Crystal & Method & Specific interface energy γ$_{i}$ [J/m²] \\
\hline
AlN(0001)–ZrGa$_{2}$ interface & DFT (r2SCAN) & 2.02 \\